compound & space group & case & theory & remark & result \\
\hline
In2Ti2O7 & C2/m & - & DFT-HSE06 & - & calculated energy band gap 4.9 eV \\
ZnMg3SeTe3 & Pmm2 & - & HISS & - & calculated smallest direct gap 2.840 eV \\
Ruddlesden-Popper Ba2ZrO4 & - & - & HSE06+BSE & - & reflectance R at λ = 589 nm 13.59 %; real part of the complex refractive index at 589 nm 2.168 \\
SrAg2GeO4 & I222 & - & DFT-r2SCAN & - & E_onset (α = 10 μm⁻¹) 3.284 eV; reflectance R at λ = 589 nm 15.05 %; real part of the complex refractive index at 589 nm 2.257; extinction coefficient k at 589 nm 0.139; real part of the complex refractive index at 193 nm 1.730; extinction coefficient k at 193 nm 0.824 \\
CsPt2S3 & R-3m & - & r2SCAN+rVV10 & - & elastic modulus c11 96.7 GPa; elastic modulus c12 34.5 GPa; elastic modulus c13 20.4 GPa; elastic modulus c33 42.8 GPa; elastic modulus c44 10.1 GPa; elastic modulus c14 -2.5 GPa \\
TaTiSb & P4/nmm & - & DFT (LDA) & - & volume per atom 18 A^3/atom \\
BaMg3(P2O7)2 & P2_1/c & calculated at 600 K & DFT-r2SCAN & - & 100 × F_cubic/F_harmonic at classical thermal displacements 19; percentage contribution of four-phonon processes to the scattering of heat-carrying phonons 11; 100 × κ_C/(κ_P + κ_C) 36 \\
Ca2PtGa2 & C2/m & - & DFT-r2SCAN & - & average QTAIM charge of Ca 1.37 e; average QTAIM charge of Pt -1.67 e; average QTAIM charge of Ga -0.54 e \\
Sr6MgIn5 & Immm & - & DFT-r2SCAN & - & P(E_F) -6 % \\
alpha-ThSi2-type lanthanum digermanide & I4_1/amd & - & DFT-r2SCAN & - & hyperbolic bandwidth 0.00 eV; average interband ε₂ between 800 and 2500 nm 42 \\
Cd3BeSeTe3 & R3m & - & PET-OMAD-S (machine-learned potential) & without LO-TO splitting & ω_max(Γ) 509 1/cm \\
BaNb2O3(AsO4)2 & R-3m & - & DFT-r2SCAN & has imaginary modes; without LO-TO splitting & ω_max(Γ) 1034 1/cm \\
RbSbSeO6 & P312 & - & DFT-r2SCAN & - & number of 4p electrons per rubidium atom in filled states 6.0; VBM-referenced center of mass of the occupied Rb 4p partial DOS -7.63 eV; number of 5s electrons per antimony atom in filled states 0.8; VBM-referenced center of mass of the occupied Sb 5s partial DOS -7.74 eV; number of 5p electrons per antimony atom in filled states 1.1; VBM-referenced center of mass of the occupied Sb 5p partial DOS -4.22 eV \\
amorphous Ti68La32 oxide & - & - & r2SCAN+rVV10 & a learned potential made the glass & Cahill-Pohl minimum thermal conductivity at 300 K 1.0 W/(m K); Cahill-Pohl lower limit to the thermal conductivity at high T 1.2 W/(m K); longitudinal acoustic velocity 5.74 km s⁻¹; S-wave velocity 2.86 km s⁻¹ \\
HfNbMo & I4mm & - & DFT-r2SCAN & - & average Bader volume of Hf 16.4 Å³; average Bader volume of Nb 18.1 Å³; average Bader volume of Mo 20.5 Å³ \\
Ca6SnPbNF & F-43m & - & DFT-PBEsol & - & wavenumber of the lowest-lying optical phonon at the Brillouin zone centre (negative if imaginary) 54.25 1/cm \\